Simulation summary

## monoclinic Y2RhSb in No. 11
r2SCAN meta-GGA results
CIE L*: 74
a*: 2
CIELAB yellow-blue coordinate b*: 0.00
CIE 1976 a,b chroma: 2

## LaSc2Pd in P4/mmm
r2SCAN meta-GGA results
CIE L*: 82
a*: 0.00
CIELAB yellow-blue coordinate b*: -1
CIE 1976 a,b chroma: 1

## Hf2CoIr in Fm-3m
r2SCAN meta-GGA results
CIE L*: 77
a*: 1
CIELAB yellow-blue coordinate b*: 12
CIE 1976 a,b chroma: 12

## monoclinic Mg3AuBi in No. 11
r2SCAN meta-GGA results
CIE L*: 81
a*: -1
CIELAB yellow-blue coordinate b*: -4
CIE 1976 a,b chroma: 4

## tetragonal Y2ScInC in No. 123
r2SCAN meta-GGA results
CIE L*: 75
a*: 0.00
CIELAB yellow-blue coordinate b*: -1
CIE 1976 a,b chroma: 1

## orthorhombic Ti4Sb2P in No. 55
r2SCAN meta-GGA results
CIE L*: 74
a*: 0.00
CIELAB yellow-blue coordinate b*: 6
CIE 1976 a,b chroma: 6

## orthorhombic TiOsSi in No. 46
r2SCAN meta-GGA results
CIE L*: 79
a*: -1
CIELAB yellow-blue coordinate b*: -1
CIE 1976 a,b chroma: 1

## tetragonal VFePd2 in No. 123
r2SCAN meta-GGA results
CIE L*: 84
a*: -1
CIELAB yellow-blue coordinate b*: 1
CIE 1976 a,b chroma: 1

## tetragonal ZrPd15Bi4 in No. 123
r2SCAN meta-GGA results
CIE L*: 83
a*: 0.00
CIELAB yellow-blue coordinate b*: 3
CIE 1976 a,b chroma: 3

## monoclinic La4CoPt in No. 15
r2SCAN meta-GGA results
CIE L*: 77
a*: -1
CIELAB yellow-blue coordinate b*: 3
CIE 1976 a,b chroma: 3

## tetragonal Pt5Cu4Ga in No. 123
r2SCAN meta-GGA results
CIE L*: 80
a*: 3
CIELAB yellow-blue coordinate b*: 1
CIE 1976 a,b chroma: 3

## CaPd12Bi3 in P4/mmm
r2SCAN meta-GGA results
CIE L*: 84
a*: 0.00
CIELAB yellow-blue coordinate b*: 1
CIE 1976 a,b chroma: 1